Formula, Space group, Theory, Result
CuSbS2, Pnma, r2SCAN meta-GGA, unit cell volume 356.8 Å³; number of atoms in the cell 16; volume per atom 22.30 Å³
PbRbF3, Pna2_1, r2SCAN meta-GGA, cell volume (Z = 4) 409.2 Å³; volume per atom 20.46 Å³
Ti3Ta2Ge, R-3m, MACE-MPA-0 (machine-learned potential), unit cell volume (hexagonal axes) 297.2 Å³; number of atoms in the cell 18
NaTe2, Pnnm, r²SCAN+rVV10, conventional cell volume 193.0 Å³; number of formula units Z 2; volume per atom 32.17 Å³
SrBaAsBr, R3m, DFT-LDA, unit cell volume (hexagonal axes) 400.5 Å³; number of atoms in the cell 12
Ca3ZnAl3In2, P-62m, DFT (PBEsol), unit cell volume 204.4 Å³; number of formula units Z 1; volume per atom 22.72 Å³
Mo3TaC4, Cmmm, PET-OMAD-S (machine-learned potential), unit cell volume (Z = 2) 165.9 Å³; volume per atom 10.37 Å³
Al3Ga2N2As3, Cm, BLYP, unit cell volume (20 atoms) 380.6 Å³